Computed values

crystal & symmetry & method & remark & result \\
\hline
CuMg3SbF5 & P21 & r2SCAN+rVV10 & - & formation energy with respect to competing phases 59 meV atom⁻¹; DOS at the Fermi level 0.07 per eV per atom \\
Na12Ag3GaCl16 & Im-3m & r2SCAN+rVV10 & - & formation energy with respect to competing phases 58 meV atom⁻¹ \\
LaBiTe & Pnma & r2SCAN+rVV10 & with spin-orbit coupling & formation energy with respect to competing phases 55 meV atom⁻¹ \\
hexagonal Lu$_{2}$CuFeO$_{5}$ & P$\bar{6}$m2 & r2SCAN+U & - & formation energy with respect to competing phases 60 meV atom⁻¹ \\
Y2Hf2N3 & R-3m & DFT (r2SCAN) & - & formation energy with respect to competing phases 40 meV atom⁻¹; cohesive energy 6.72 eV/atom; DOS at the Fermi level 0.32 per eV per atom \\
orthorhombic Ca$_{2}$NiPdNH & Pmmm & DFT (r2SCAN) & - & formation energy with respect to competing phases 39 meV atom⁻¹ \\
V3N & C2221 & DFT (r2SCAN) & - & formation energy with respect to competing phases 31 meV atom⁻¹; DOS at the Fermi level 0.61 per eV per atom \\
tetragonal AgCuZnAlSe$_{4}$ & I$\bar{4}$ & r2SCAN+rVV10 & - & formation energy with respect to competing phases 56 meV atom⁻¹; DOS at the Fermi level 0.78 per eV per atom \\
cubic TiAuAl & F$\bar{4}$3m & DFT (r2SCAN) & - & formation energy with respect to competing phases 42 meV atom⁻¹ \\
Os2GeSi2 & Pbcn & DFT (r2SCAN) & - & formation energy with respect to competing phases 46 meV atom⁻¹; cohesive energy 6.18 eV/atom \\
triclinic CuZn$_{9}$O$_{10}$ & P1 & r2SCAN+U+rVV10 & - & formation energy with respect to competing phases 36 meV atom⁻¹ \\